DFT results

crystal & symmetry & method & magnetic moment [μB per formula unit] \\
\hline
SnFe$_{3}$Mn$_{4}$O$_{12}$ & Im$\bar{3}$ & DFT (r2SCAN) & 0.00 \\
GeMoO$_{2}$ & P2/c & r²SCAN+U & 0.00 \\